Calculated properties

Compound; Symmetry; Theory; Remark; Formation energy per atom [eV/atom]
CaMgSi; Pnma, No. 62; r2SCAN; -; -0.51
BaEu2ZnO5; Pnma, No. 62; HSEsol; -; -2.69
Ti4ZnSiC2; P-6m2, No. 187; r2SCAN; -; -0.78
In5Sn3; P4/mmm, No. 123; r2SCAN; -; 0.09
Sc3NiPt2; P-3m1, No. 164; r2SCAN; -; -1.04
CsTcF6; R-3m, No. 166; HSE06; doubtful: it includes the strain energy of another functional's geometry; -2.45
Co7Ge2; Cmcm; r2SCAN; -; 0.05
Nb3Ru4In; R-3m, No. 166; r2SCAN; -; -0.30
HfSb2O4S; P4/mmm, No. 123; r2SCAN+rVV10; -; -2.01
CrGeS3; R-3, No. 148; r2SCAN+rVV10; -; -0.69
ordered GeTe0.25Se0.75; R3m, No. 160; r2SCANh; -; -0.11
PuNb2O8; C2/m; r2SCAN+U; -; -2.84